- TaNi$_{5}$ [Cmmm, #65]: r2SCAN, for the best-conducting or the mean polarisation (remark: above a zero of ε1 at 0.74 eV that is too damped to count) energy of the lowest-lying plasmon mode for the most conducting or the mean polarization 14.20 eV
- MgNbPd6 [P4/mmm]: r2SCAN, for the best-conducting or the mean polarisation (remark: above a zero of ε1 at 0.61 eV that is too damped to count) energy of the lowest-lying plasmon mode for the most conducting or the mean polarization 8.94 eV
- BaZnSn [P6$_{3}$/mmc, #194]: r2SCAN, for the best-conducting or the mean polarisation (remark: above a zero of ε1 at 0.31 eV that is too damped to count) energy of the lowest-lying plasmon mode for the most conducting or the mean polarization 10.19 eV
- Na$_{4}$Bi$_{3}$ [Immm, #71]: r2SCAN, for the best-conducting or the mean polarisation energy of the lowest-lying plasmon mode for the most conducting or the mean polarization 3.27 eV
- Sc$_{3}$Zr$_{2}$N$_{5}$ [I4/mmm, #139]: r2SCAN+rVV10, for the best-conducting or the mean polarisation energy of the lowest-lying plasmon mode for the most conducting or the mean polarization 2.20 eV
- ordered Sc$_{1.5}$Ga$_{0.5}$N [P6$_{3}$/mmc, #194]: r2SCAN, for the best-conducting or the mean polarisation (remark: above a zero of ε1 at 1.09 eV that is too damped to count) energy of the lowest-lying plasmon mode for the most conducting or the mean polarization 13.50 eV
- Zr$_{5}$S$_{7}$ [P$\bar{1}$, #2]: r2SCAN, for the best-conducting or the mean polarisation (remark: above a zero of ε1 at 2.45 eV that is too damped to count) energy of the lowest-lying plasmon mode for the most conducting or the mean polarization 20.04 eV
- Hf$_{2}$CuSi$_{2}$ [C2/m, #12]: r2SCAN, for the best-conducting or the mean polarisation (remark: above a zero of ε1 at 0.99 eV that is too damped to count) energy of the lowest-lying plasmon mode for the most conducting or the mean polarization 18.53 eV
- Al$_{3}$Zr$_{7}$N$_{11}$ [P31m, #157], wavelength: 555, thickness: 200: r2SCAN, for the best-conducting or the mean polarisation (remark: above a zero of ε1 at 0.43 eV that is too damped to count) energy of the lowest-lying plasmon mode for the most conducting or the mean polarization 16.06 eV
- Mn4FeGe [Cmmm]: r2SCAN, for the best-conducting or the mean polarisation (remark: above a zero of ε1 at 0.51 eV that is too damped to count) energy of the lowest-lying plasmon mode for the most conducting or the mean polarization 15.67 eV